Hg2Sn4Se2STe3 (space group Pm, #6)
functional: PBEsol
volume of the unit cell: 354.8 Å³
number of formula units Z: 1
volume per atom: 29.56 Å³

ScIn2LaO6 (space group R3, #146)
functional: SevenNet-0 (machine-learned potential)
volume of the conventional unit cell (hexagonal axes): 415.5 Å³
number of formula units Z: 3